compound	symmetry	case	theory	remark	result
monoclinic K$_3$Sm(PO$_4$)$_2$	P2$_1$/m	-	r²SCAN	-	G 30.1 GPa; E 77.2 GPa; Poisson's ratio ν 0.28; ρ$_{calc}$ 3.84 g/cm^3; bulk modulus under hydrostatic loading 57.7 GPa; A$_{U}$ 0.67
arsenopyrite-type CoSb$_{2}$	-	n-type carriers	HSE06 + SOC	-	thermoelectric power (TEP) at 600 K with doping of 1e+18 per cubic centimetre 6 μV/K; thermoelectric power (TEP) at 600 K with doping of 1e+19 per cubic centimetre 5 μV/K; thermoelectric power (TEP) at 600 K with doping of 1e+20 per cubic centimetre -7 μV/K; thermoelectric power (TEP) at 600 K with doping of 1e+21 per cubic centimetre -68 μV/K
tetragonal InAgGeSe$_{4}$	I-4, tetragonal	-	r2SCAN + SOC	-	depth of the split-off band below the valence-band maximum 0.28 eV; spin splitting ΔE$_{VB}$ 13 meV; linear-in-k valence-band spin-splitting parameter 0.22 eV Å; SOC-induced conduction-band spin splitting 0.00 meV; conduction-band spin-splitting coefficient α 0.06 eV Å
Ti6Ni5Ir	C2/m	-	r²SCAN	-	Ti–Ni nearest-neighbor distance 2.48 Å; Ti–Ir nearest-neighbor distance 2.65 Å
beta-Si$_{3}$N$_{4}$	-	Mg$_\text{i}$	HSE06	further charges may be stable	zero-phonon line for hole capture in charge state +1 4.17 eV; relaxation energy for hole capture in charge state +1 0.89 eV; mean energy of the phonons coupled to hole capture by a centre of charge +1 74 meV; lower limit on the Huang–Rhys factor for hole capture by a center of charge +1 12.0; classical barrier for nonradiative hole capture in charge state +1 3.02 eV; E$_{em}$ (radiative h⁺ capture, initial charge +1) 3.28 eV
MgBe2Se3	Cc	-	r²SCAN	-	electron effective mass m$_{n}$* (density of states) 0.39 m_e; CB effective density of states at 300 K 6.2e+18 per cm³; energy of the next conduction band above the lowest one 1.45 eV; hole effective mass 0.78 m_e; DOS effective mass m*$_{DOS}$ (holes) 1.3 m_e; N$_{V}$ (300 K) 3.9e+19 per cm³
orthorhombic BeCdSe$_{2}$	Pna2$_{1}$, orthorhombic	-	r²SCAN	-	highest polar LO phonon frequency 517 cm^-1
rhombohedral Ti$_{3}$N	R-3c, rhombohedral	-	PET-MAD-S 1.6 (machine-learned potential)	-	lowest optical phonon frequency at Γ (imaginary shown as negative) 145.7 cm^-1